Se2S (C2, no. 5) by r2SCAN with spin–orbit coupling => intrinsic Seebeck coefficient at 900 K 116 μV/K
WTe2 (P-6m2) by r2SCAN with spin–orbit coupling (remark: The undoped crystal's own electrons and holes change the coefficient by 10 μV/K or more up to 10¹⁹ per cm³ at 900 K, and the second set's often at heavier doping and lower temperature too. Those values hang on the gap, and on giving electrons and holes the same relaxation time. r2SCAN usually makes a gap too narrow. HSE06 gives these bands a gap of 0.97 eV) => Sa (undoped, 600 K) -36 μV/K, Sa (undoped, 900 K) -76 μV/K
La3TiP5 (P63/mcm, no. 193) by r2SCAN with spin–orbit coupling (remark: The undoped crystal's own electrons and holes change the coefficient by 10 μV/K or more up to 10²¹ per cm³ at 300 K, up to 10²¹ at 600 K and up to 10²¹ at 900 K, and the second set's often at heavier doping and lower temperature too. Those values hang on the overlap, and on giving electrons and holes the same relaxation time. r2SCAN can close a real gap. HSE06 gives these bands no gap) => Sa (undoped, 300 K) 31 μV/K, Sa (undoped, 600 K) 52 μV/K, Sa (undoped, 900 K) 60 μV/K, thermopower S (undoped, c direction, 300 K) 8 μV/K, thermopower S (undoped, c direction, 600 K) 12 μV/K, thermopower S (undoped, c direction, 900 K) 17 μV/K
Cu2O3 (Fdd2) by r2SCAN with spin–orbit coupling (remark: The undoped crystal's own electrons and holes change the coefficient by 10 μV/K or more up to 10¹⁸ per cm³ at 300 K, up to 10²⁰ at 600 K and up to 10²¹ at 900 K, and the second set's often at heavier doping and lower temperature too. Those values, of which some even have their sign reversed, hang on the gap, and on giving electrons and holes the same relaxation time. r2SCAN usually makes a gap too narrow. HSE06 gives these bands a gap of 1.52 eV; The holes are so heavy that they may hop rather than move in bands, which the calculation assumes) => thermopower S (undoped, c direction, 300 K) -522 μV/K, thermopower S (undoped, c direction, 600 K) -309 μV/K, thermopower S (undoped, c direction, 900 K) -229 μV/K
SrCuAs (P63/mmc, no. 194) by HSE06 with spin–orbit coupling => Sa (undoped, 300 K) 420 μV/K, Sa (undoped, 600 K) 206 μV/K, Sa (undoped, 900 K) 153 μV/K, thermopower S (undoped, c direction, 300 K) 414 μV/K
Fe2P-type Pt2Ge (P-62m, no. 189) by r2SCAN with spin–orbit coupling (remark: The undoped crystal's own electrons and holes change the coefficient by 10 μV/K or more up to 10²¹ per cm³ at 300 K, up to 10²¹ at 600 K and up to 10²¹ at 900 K, and the second set's often at heavier doping and lower temperature too. Those values hang on the overlap, and on giving electrons and holes the same relaxation time. HSE06 gives these bands no gap) => Sa (undoped, 300 K) 2 μV/K, Sa (undoped, 600 K) 4 μV/K, Sa (undoped, 900 K) 5 μV/K, thermopower S (undoped, c direction, 300 K) 4 μV/K, thermopower S (undoped, c direction, 600 K) 8 μV/K, thermopower S (undoped, c direction, 900 K) 12 μV/K
Pd2GeO6 (C2/m) by r2SCAN with spin–orbit coupling => intrinsic Seebeck coefficient at 900 K -530 μV/K
tetragonal PdO by r2SCAN with spin–orbit coupling (remark: The undoped crystal's own electrons and holes change the coefficient by 10 μV/K or more up to 10²¹ per cm³ at 300 K, up to 10²¹ at 600 K and up to 10²¹ at 900 K, and the second set's often at heavier doping and lower temperature too. Those values hang on the overlap, and on giving electrons and holes the same relaxation time. r2SCAN can close a real gap) => Sa (undoped, 300 K) 25 μV/K, Sa (undoped, 600 K) 49 μV/K, Sa (undoped, 900 K) 63 μV/K, thermopower S (undoped, c direction, 300 K) -8 μV/K, thermopower S (undoped, c direction, 600 K) -46 μV/K, thermopower S (undoped, c direction, 900 K) -70 μV/K
Y3BiO6 (Cmc21) by r2SCAN with spin–orbit coupling => intrinsic Seebeck coefficient at 900 K -556 μV/K
Ca2Sb2O7 (Fd-3m, no. 227) by r2SCAN with spin–orbit coupling (remark: The undoped crystal's own electrons and holes change the coefficient by 10 μV/K or more up to 10¹⁹ per cm³ at 600 K and up to 10²⁰ at 900 K, and the second set's often at heavier doping and lower temperature too. Those values, of which some even have their sign reversed, hang on the gap, and on giving electrons and holes the same relaxation time. r2SCAN usually makes a gap too narrow. HSE06 gives these bands a gap of 1.44 eV) => intrinsic Seebeck coefficient at 600 K -388 μV/K, intrinsic Seebeck coefficient at 900 K -270 μV/K
1T-SnSe2 (P-3m1, no. 164) by HSE06 with spin–orbit coupling => intrinsic Seebeck coefficient at 600 K -465 μV/K, intrinsic Seebeck coefficient at 900 K -361 μV/K
SrSi7P10 (P1, no. 1) by r2SCAN with spin–orbit coupling (remark: The undoped crystal's own electrons and holes change the coefficient by 10 μV/K or more up to 10¹⁹ per cm³ at 900 K, and the second set's often at heavier doping and lower temperature too. Those values hang on the gap, and on giving electrons and holes the same relaxation time. r2SCAN usually makes a gap too narrow. HSE06 gives these bands a gap of 1.36 eV) => intrinsic Seebeck coefficient at 600 K -568 μV/K, intrinsic Seebeck coefficient at 900 K -458 μV/K